Computed values

BEEF-vdW predicts that LaPt3Zn2 in P6/mmm has an E_f of -0.82 eV/atom.
rev-vdW-DF2 predicts that Hf4Si3GeS4 in I-42m (remark: doubtful: it includes the strain energy of another functional's geometry) has an E_f of -1.27 eV/atom.
r2SCAN meta-GGA predicts that KBa2GaO4 in Pnma, No. 62 has an E_f of -2.43 eV/atom.
r2SCAN meta-GGA gives ScZrNi in Pnma, No. 62 an E_f of -0.36 eV/atom.
MACE-MPA-0 (machine-learned potential) gives BaZn in R-3m, No. 166 an E_f of -0.18 eV/atom.
DFT (PBEsol) gives Pt3Hg2 in P-3m1, No. 164 an E_f of 0.08 eV/atom.
r2SCAN meta-GGA predicts that rock salt MnN has an E_f of -0.59 eV/atom.
Experiment gives MgF2 (P42/mnm) a formation enthalpy of -1124.2 kJ/mol (298 K). revPBE gives rutile MgF2 in P42/mnm an E_f of -3.40 eV/atom.
DFT (PBEsol) gives MgCoMn2B in P4/mmm an E_f of 0.04 eV/atom.
r²SCAN+U predicts that SrMo2(PO4)3 in P-1, No. 2 has an E_f of -2.56 eV/atom.
RPA@r²SCAN predicts that AlGaO2Cl2 in Pmm2 has an E_f of -2.22 eV/atom.
r2SCAN meta-GGA gives LiHgSeI in R3m, No. 160 an E_f of -0.85 eV/atom.
HSE06 hybrid DFT predicts that LaPtSiGe in Amm2, No. 38 has an E_f of -1.10 eV/atom.
r2SCAN meta-GGA gives Na2ScInSe4 in P2/m, No. 10 an E_f of -1.41 eV/atom.
r²SCAN+U gives RbNa2NpCl6 in R3, No. 146 an E_f of -2.24 eV/atom.
HSE06 hybrid DFT gives WRu3O8 in Immm, No. 71 (remark: doubtful: it includes the strain energy of another functional's geometry) an E_f of -1.30 eV/atom.
HSEsol gives CuMg2InS4 in Pmn21 an E_f of -1.10 eV/atom.
r²SCAN+rVV10 predicts that Ag4BiF7 in C2/m has an E_f of -1.52 eV/atom.
SCAN+rVV10 gives SrAl2SnSi in I4mm, No. 107 an E_f of -0.26 eV/atom.
r2SCAN meta-GGA predicts that La2FeC4 in Ibam has an E_f of -0.22 eV/atom.
AM05 gives LiMg in P-6m2, No. 187 an E_f of -0.02 eV/atom.
RPA@r²SCAN gives Nb2Ni in I4/mcm, No. 140 an E_f of -0.16 eV/atom.
SCAN gives Ba3P3O10Cl in Pca21, No. 29 an E_f of -2.98 eV/atom.
r²SCAN+rVV10 predicts that C6H4N2O in P21/c, No. 14 has an E_f of 0.07 eV/atom.
r²SCAN+rVV10 gives a substitutionally disordered alloy of V0.5Bi1.5Te3 in R-3m, No. 166 an E_f of -0.29 eV/atom.
r2SCAN meta-GGA predicts that Zr2Sn in P4/nmm, No. 129 has an E_f of -0.52 eV/atom.
r²SCAN+rVV10 predicts that TlLaTeSe in R3m, No. 160 has an E_f of -1.48 eV/atom.
r²SCAN+rVV10 gives Sm16IrZn7Sb32 in I-42m, No. 121 an E_f of -0.85 eV/atom.
LAK gives RhCo6Pd in P-6m2, No. 187 (remark: doubtful: it includes the strain energy of another functional's geometry) an E_f of 0.00 eV/atom.
DFT (PBEsol) predicts that BaNb3O8 in C2/m, No. 12 has an E_f of -2.75 eV/atom.
r2SCAN meta-GGA predicts that MnCo7As23S in P1 has an E_f of -0.26 eV/atom.
SevenNet-l3i5 (machine-learned potential) predicts that CeCuIn2 in Cmcm, No. 63 (remark: doubtful: it relaxed to a cell whose proportions differ from the given one's by over 8%) has an E_f of -0.28 eV/atom.